First-principles data

A P interstitial defect in InIr2O6 (space group P21/m) was studied in DFT-r2SCAN (remark: may include the filling of a band), where its binding energy Eb of one inserted P atom equals 2.15 eV.